Computed values

Ta₂VB₆ (space group P6/mmm, No. 191) by r2SCAN → hydrostatic bulk modulus 276 GPa
Y₅Al (space group P4/mmm, No. 123), (100) surface, a half-occupied layer of Y₂Al termination above 3 Y by r2SCAN → work function 3.1 eV